Calculated properties

OFR2 predicts that TiW2N3 (R32) has a volume of 9.9 Å³ per atom.